compound	space group	method	result
La2 Se3 Sr1	No. 164	r2SCAN+rVV10	ħω_p (intraband, unscreened) 2.92 eV; lowest bare plasma energy over all polarisations 1.52 eV; lowest bulk plasmon energy 1.79 eV; width of the transparent window on the high-energy side of the plasmon 0.00 eV; solar absorptance of an opaque sample 57 %; luminous transmittance of a 10 nm thick film 73 %
In1 Ir2 Y2	No. 71	r2SCAN	ħω_p (intraband, unscreened) 3.78 eV; lowest bare plasma energy over all polarisations 2.99 eV; lowest bulk plasmon energy 12.68 eV; solar absorptance of an opaque sample 47 %; luminous transmittance of a 10 nm thick film 33 %; spectral width of the indefinite-permittivity range 0.00 eV
VWCr	Cmcm	r2SCAN	ħω_p (intraband, unscreened) 5.94 eV; lowest bare plasma energy over all polarisations 5.40 eV; lowest bulk plasmon energy 11.05 eV; solar absorptance of an opaque sample 36 %; luminous transmittance of a 10 nm thick film 14 %; spectral width of the indefinite-permittivity range 0.00 eV
Rh1 Ti2	No. 63	r2SCAN	ħω_p (intraband, unscreened) 3.88 eV; lowest bare plasma energy over all polarisations 2.75 eV; lowest bulk plasmon energy 9.91 eV; −ε1/ε2 at 633 nm 0.23; solar absorptance of an opaque sample 39 %; luminous transmittance of a 10 nm thick film 22 %
Cu1 Fe3 Pd4	No. 139	r2SCAN	ħω_p (intraband, unscreened) 5.91 eV; lowest bare plasma energy over all polarisations 5.78 eV; −ε1/ε2 at 633 nm 0.26; solar absorptance of an opaque sample 35 %; luminous transmittance of a 10 nm thick film 19 %; spectral width of the indefinite-permittivity range 0.00 eV
Al1 Au1 Pd1	No. 63	r2SCAN	ħω_p (intraband, unscreened) 7.57 eV; lowest bare plasma energy over all polarisations 6.79 eV; lowest bulk plasmon energy 16.62 eV; −ε1/ε2 at 633 nm 1.9; solar absorptance of an opaque sample 27 %; luminous transmittance of a 10 nm thick film 52 %
La4 S2 Se1 Sn1	No. 10	r2SCAN+rVV10	ħω_p (intraband, unscreened) 2.95 eV; lowest bare plasma energy over all polarisations 2.64 eV; lowest bulk plasmon energy 11.59 eV; solar absorptance of an opaque sample 60 %; luminous transmittance of a 10 nm thick film 51 %; spectral width of the indefinite-permittivity range 0.00 eV
Al5 Ba2 Ca3 Si5	No. 187	r2SCAN	ħω_p (intraband, unscreened) 3.31 eV; lowest bare plasma energy over all polarisations 1.80 eV; lowest bulk plasmon energy 12.23 eV; solar absorptance of an opaque sample 57 %; luminous transmittance of a 10 nm thick film 39 %; spectral width of the indefinite-permittivity range 0.00 eV